According to r²SCAN, YCd4O10B3 [Cm] has a unit cell volume of 428.4 Å³ and a number of atoms in the cell of 36. At the r²SCAN+SOC level, Sn3Ga3Ag2 [C222] shows a unit cell volume of 341.2 Å³ and a number of atoms in the cell of 16.